Computed values

Formula & Symmetry & Method & Result \\
\hline
tetragonal MnIr$_{3}$Al$_{2}$ & #123 & DFT-r2SCAN & mean Bader charge (Mn) 0.96 e; mean Bader charge (Ir) -1.84 e; mean Bader charge (Al) 2.28 e \\
C6H8Cl3NO & P21/c & r²SCAN+rVV10 & mean Bader charge (C) 0.09 e; mean Bader charge (H) 0.39 e; mean Bader charge (O) -1.24 e; mean Bader charge (N) -1.22 e; mean Bader charge (Cl) -0.40 e \\